Computed values

With DFT-r2SCAN, we obtain for HgPSe2S (space group P-1) an electron effective mass m* of 0.38 m_0.
Calculations on tetragonal ThRh2Be2 (space group No. 139) with DFT-PBE yield a mass per unit volume of 9.81 g/cm3, a formation energy with respect to competing phases of -5 meV per atom, a crystal binding energy relative to isolated atoms of 5.72 eV/atom and an electronic DOS g(E_F) of 0.41 per eV per atom.